We ran r2SCAN meta-GGA on IrSc2 (Fd-3m, cubic) and found that its number of electrons per f.u. not assigned to any atom is 0.20.
We ran r2SCAN meta-GGA on Hg2K6O (Fm-3m, cubic) and found that its number of electrons per f.u. not assigned to any atom is 0.17.